Calculated properties

1. cubic FeCaSrBaO6 (F-43m, cubic): GGA-PBEsol formation energy from the elements -2.23 eV per atom
2. rhombohedral SnPb6STe6 (R3m, rhombohedral): r²SCAN (remark: doubtful) electron effective mass m* 0.15 m0
3. orthorhombic CdNa2TeS (Ima2, orthorhombic): r²SCAN net spin moment 0.00 μB per atom
4. trigonal Al2NbZr3C2 (P3m1, trigonal), +2% equibiaxial strain in (0001): WC D(E) averaged from about 0.2 eV below to about 0.2 eV above EF 0.376 states/eV per atom, elastic strain energy 11.02 meV/atom, mean in-plane normal stress in the tension-positive convention 5.185 GPa